Computed values

formula & space group & case & method & remark & result & lab value \\
\hline
La1 Ni1 O6 Ru1 Sr1 & No. 7 & - & r2SCAN+U & - & V$_{zz}$(Ru) -0.69 ×10²¹ V/m²; Ru-site field-gradient asymmetry parameter 1; Ru quadrupolar coupling magnitude 7.73 MHz; highest-frequency Ru NQR line 2.04 MHz & - \\
magnesium gallium titanium oxide MgGaTiO$_4$ & No. 91 & - & r2SCAN+U & - & Ga quadrupolar coupling magnitude 5.66 MHz; highest-frequency Ga NQR line 3.26 MHz; V$_{zz}$(Ti) -7.88 ×10²¹ V/m²; Ti-site field-gradient asymmetry parameter 0.40; Ti quadrupolar coupling magnitude 47.1 MHz; highest-frequency Ti NQR line 9.92 MHz & - \\
As3 Ga5 In1 Sb3 & No. 1 & Zn$_\text{Ga}$ center (site 4 of 5), substituted fraction x = 1/20 & HSE06 & doubtful & substitution energy 0.66 eV & - \\
amorphous Al2O3 on Si3Ge & - & - & dielectric-dependent PBE0 & a learned potential made the glass; this method failed its lab check & calculated band gap of the dielectric 7.250 eV & - \\
C$_{16}$H$_{10}$ClCuN$_5$O & No. 2 & - & r2SCAN+rVV10 & - & calculated direct gap E$_g$^dir 1.45 eV & - \\
Ag2 Al2 S1 Se3 & No. 5 & - & r²SCAN & - & mean Ag Bader volume 22.8 Å^3; mean Al Bader volume 6.0 Å^3; mean Se Bader volume 34.1 Å^3; mean S Bader volume 29.6 Å^3 & - \\
C38-type manganese aluminum germanide & - & - & PBEsol & - & minimum optical phonon frequency ω$_{min}$ at the Γ point (imaginary modes negative) 125.3 cm-1 & - \\
lanthanum copper oxide La$_4$CuO$_7$ & No. 12 & - & r²SCAN & - & single-crystal elastic constant C44 43.5 GPa; single-crystal elastic constant C55 58.5 GPa; single-crystal elastic constant C66 87.9 GPa; single-crystal elastic constant C15 -1.4 GPa; single-crystal elastic constant C25 -10.7 GPa; single-crystal elastic constant C35 24.9 GPa & - \\
zirconium lead silicide Zr$_5$Pb$_3$Si & No. 193 & - & r²SCAN & - & single-crystal elastic constant C11 211 GPa; single-crystal elastic constant C12 70.6 GPa; single-crystal elastic constant C13 55.2 GPa; single-crystal elastic constant C33 198 GPa; single-crystal elastic constant C44 70.2 GPa & - \\
cerium europium copper silicide CeEuCu$_4$Si$_4$ & No. 123 & - & r²SCAN & - & net magnetization 0.43 T & - \\
As1 Fe1 P1 & No. 14 & - & r²SCAN & - & volume per atom 13.8 A^3/atom & - \\
S1 Se2 & No. 5 & - & r²SCAN & - & n$_b$ 2.491; refractive index for polarisation parallel to the a-axis 2.681; refractive index n$_c$ (E ∥ c) 3.344 & - \\
mercury zinc sulfide Hg$_2$ZnS$_3$ & No. 156 & - & r2SCAN + spin-orbit coupling & The undoped crystal's own electrons and holes change the coefficient by 10 μV/K or more up to 10¹⁹ per cm³ at 600 K and up to 10¹⁹ at 900 K, and the second set's often at heavier doping and lower temperature too. Those values, of which some even have their sign reversed, hang on the gap, and on giving electrons and holes the same relaxation time. r2SCAN usually makes a gap too narrow. HSE06 gives these bands a gap of 0.97 eV & undoped electrical conductivity over relaxation time at 300 K 0.0019 ×10¹⁸ per Ω m s; undoped electrical conductivity over relaxation time at 600 K 0.15 ×10¹⁸ per Ω m s; undoped electrical conductivity over relaxation time at 900 K 0.73 ×10¹⁸ per Ω m s & - \\
magnesium zinc telluride MgZnTe$_2$ & No. 115 & - & r2SCAN+rVV10 & - & heat of formation -0.76 eV per atom & - \\
sodium scandium titanium sulfide Na$_2$Sc$_2$TiS$_6$ & No. 12 & - & r²SCAN & - & density of states effective mass for electrons 3.3 m_e; effective density of states for electrons at T = 300 K 1.5e+20 per cm³; gap to the next-higher conduction band 0.06 eV; m$_h$* 0.61 m_e; hole DOS effective mass 1.4 m_e; effective density of states for holes at T = 300 K 4e+19 per cm³ & - \\
scandium molybdenum oxide Sc$_3$MoO$_6$ & No. 148 & - & r2SCAN+U & - & Curie–Weiss temperature -4.7 K & - \\
strontium yttrium telluride Sr$_4$YTe$_5$ & No. 87 & - & r2SCAN+rVV10 & - & single-crystal elastic constant C16 14.4 GPa & - \\
BaNbF6 & P-1 & - & r²SCAN & - & hole mass 7° off [1$\bar{1}$1] 25 m_e & - \\
sodium manganese chloride Na$_2$MnCl$_4$ & No. 55 & - & r2SCAN+U & - & ΔE$_{hull}$ 8 meV per atom; crystal density 2.55 g/cm³ & density = 2.54 g/cm³ (Sr2PbO4 type, single crystal, X-ray density) \\
ScZr$_4$ intermetallic & No. 87 & - & r²SCAN & - & interband imaginary permittivity ε″ at 0.5 eV 81; interband imaginary permittivity ε″ at 0.75 eV 46; interband imaginary permittivity ε″ at 1 eV 40; interband imaginary permittivity ε″ at 1.25 eV 30; interband imaginary permittivity ε″ at 1.5 eV 24; interband imaginary permittivity ε″ at 2 eV 17 & - \\
Be4 Mg2 Se1 Te5 & No. 8 & at 1 gigapascals & PBEsol & doubtful & average electron effective mass 0.37 m_e & - \\
rubidium yttrium indium iodide RbYIn$_2$I$_6$ & No. 146 & - & HSE06 & - & calculated energy band gap 3.29 eV & - \\
C6H22N4OS3Sn & P-1 & - & r2SCAN+rVV10 & - & V$_{zz}$(Sn) -13.7 ×10²¹ V/m²; Sn-site field-gradient asymmetry parameter 0.88; V$_{zz}$(O) -14.2 ×10²¹ V/m²; O-site field-gradient asymmetry parameter 0.83; O quadrupolar coupling magnitude 8.81 MHz; highest-frequency O NQR line 2.40 MHz & - \\
C$_{12}$H$_{24}$MgO$_2$ & No. 2 & holes & HSE06 + spin-orbit coupling & The holes are so heavy that they may hop rather than move in bands, which the calculation assumes & Seebeck coefficient α for a doping density of 1e+18/cm³ at 900 K 720 μV/K; Seebeck coefficient α for a doping density of 1e+19/cm³ at 900 K 522 μV/K; Seebeck coefficient α for a doping density of 1e+20/cm³ at 900 K 322 μV/K; Seebeck coefficient α for a doping density of 1e+21/cm³ at 900 K 117 μV/K & - \\